First-principles data

With r2SCAN, we obtain for Ta6Ni16Ge7 (space group Fm-3m) a cell volume (116 atoms) of 1453 Å³ and a volume per atom of 12.53 Å³.

With revPBE, we obtain for Au (space group Fm-3m) a cell volume of 73.22 Å³ and a number of atoms in the cell of 4.

Calculations on Hf3ZrV2Re6 (space group P3m1) with SevenNet-l3i5 (machine-learned potential) yield a cell volume of 206.8 Å³, a number of formula units Z of 1 and a volume per atom of 17.23 Å³.

Calculations on ZnIn3BiTe4 (space group P1) with PET-OMat-S+D3(BJ) (machine-learned potential) yield a cell volume (Z = 1) of 307.1 Å³.

With PBE, we obtain for ordered Si0.125Ge0.875 (space group P-43m) a cell volume (8 atoms) of 187.6 Å³.

With r2SCAN, we obtain for FeCoRuGa (space group F-43m) a cell volume (Z = 4) of 199.7 Å³ and a volume per atom of 12.48 Å³.

Calculations on CsMoSeO6 (space group P312) with SOGGA yield a cell volume (9 atoms) of 150.9 Å³.

Calculations on TiNbGe4 (space group F222) with PBE yield a cell volume of 396.6 Å³, a number of atoms in the cell of 24 and a volume per atom of 16.53 Å³.

With HSE06, we obtain for Sc3Ni2Hg (space group P4/mmm) a cell volume (Z = 1) of 105.6 Å³.

With MACE-MPA-0 (machine-learned potential), we obtain for Ti5Cu3 (space group Im-3m) a cell volume of 237.4 Å³, a number of atoms in the cell of 16 and a volume per atom of 14.84 Å³.

Calculations on ZnHfO3 (space group R-3c) with MACE-MPA-0 (machine-learned potential) yield a cell volume (hexagonal axes, Z = 6) of 361.9 Å³.

Calculations on LuAuGe (space group P6_3mc) with PET-OMAD-S (machine-learned potential) yield a cell volume of 116.9 Å³, a number of formula units Z of 2 and a volume per atom of 19.49 Å³.

With PBE, we obtain for AlGaNAs (space group R3m) a cell volume (hexagonal axes, Z = 3) of 230.2 Å³ and a volume per atom of 19.18 Å³.

Calculations on MgHgZn2S4 (space group I-42m) with r2SCANh yield a cell volume of 347.8 Å³ and a number of formula units Z of 2.

With LDA, we obtain for SrZnSb (space group C2/m) a cell volume of 326.3 Å³, a number of formula units Z of 4 and a volume per atom of 27.19 Å³.

Calculations on Li3RhF6 (space group R-3) with r2SCAN yield a cell volume (hexagonal axes) of 630.0 Å³ and a number of formula units Z of 6.

With r2SCAN+rVV10, we obtain for CdZn2Sn3N6 (space group I-4) a cell volume (Z = 4) of 673.9 Å³ and a volume per atom of 14.04 Å³.

With rev-vdW-DF2, we obtain for SbNS2Cl6 (space group Immm) a cell volume of 510.2 Å³, a number of formula units Z of 2 and a volume per atom of 25.51 Å³.

Calculations on CaSn2S3 (space group P-3m1) with MS0 yield a cell volume of 147.6 Å³, a number of atoms in the cell of 6 and a volume per atom of 24.60 Å³.

With r2SCAN, we obtain for ZrTaN (space group P4/nmm) a cell volume of 86.76 Å³ and a number of formula units Z of 2.

With r2SCAN+U, we obtain for ZnMnS2 (space group P3m1) a cell volume of 83.64 Å³, a number of formula units Z of 1 and a volume per atom of 20.91 Å³.

Calculations on CsAgTe (space group Cmcm) with HSEsol yield a cell volume (12 atoms) of 496.1 Å³.

With r2SCAN, we obtain for La14MgBi (space group P4/mmm) a cell volume (16 atoms) of 569.9 Å³.

Calculations on Ba2Pd4GaSn3 (space group P-4m2) with r2SCAN yield a cell volume (Z = 1) of 238.2 Å³.

With PBEsol, we obtain for Ba3P2O2Se6 (space group P-3m1) a cell volume of 347.5 Å³, a number of atoms in the cell of 13 and a volume per atom of 26.73 Å³.

With SevenNet-l3i5 (machine-learned potential), we obtain for cubic antiperovskite Ca3GeO (space group Pm-3m) a cell volume of 106.5 Å³ and a number of atoms in the cell of 5.

With PBEsol, we obtain for carborundum (space group P6_3/mmc) a cell volume of 33.43 Å³ and a number of formula units Z of 2.

Calculations on Rb2SeCl6 (space group Fm-3m) with r2SCAN yield a cell volume (36 atoms) of 1016 Å³.

Calculations on IrCo (space group P-3m1) with PBEsol yield a cell volume of 49.98 Å³ and a number of formula units Z of 2.

With r2SCAN, we obtain for Ga2AlNP2 (space group P3m1) a cell volume of 102.8 Å³ and a number of formula units Z of 1.

With r2SCAN, we obtain for Cu2SiSe3 (space group Imm2) a cell volume (12 atoms) of 248.6 Å³.

With r2SCAN+U, we obtain for Al3Cr2V3O12 (space group R3) a cell volume (hexagonal axes) of 565.8 Å³, a number of formula units Z of 3 and a volume per atom of 9.430 Å³.